Mo5Si3 (P63/mcm) by DFT-r2SCAN → conventional cell volume (16 atoms) 230.9 Å³, volume per atom 14.43 Å³
InGaSe2 (P-3m1) by PET-OMat-S+D3(BJ) (machine-learned potential) → conventional cell volume 216.0 Å³, number of formula units Z 2
chalcopyrite AgInSe2 by PW91 → conventional cell volume 462.8 Å³, number of formula units Z 4, volume per atom 28.93 Å³
GeSi3 (Fmm2) by DFT-r2SCAN → conventional cell volume 349.7 Å³, number of formula units Z 4
TiNbAs2 (P21/m) by DFT-r2SCAN → conventional cell volume (8 atoms) 143.4 Å³, volume per atom 17.92 Å³
TiTaMo2 (P4/mmm) by DFT-PBE → conventional cell volume (4 atoms) 65.58 Å³, volume per atom 16.39 Å³
VTe4 (C2/c) by rVV10 → conventional cell volume (40 atoms) 1204 Å³, volume per atom 30.10 Å³
ZrAs (Fm-3m) by r2SCAN+rVV10 → conventional cell volume (8 atoms) 161.3 Å³, volume per atom 20.16 Å³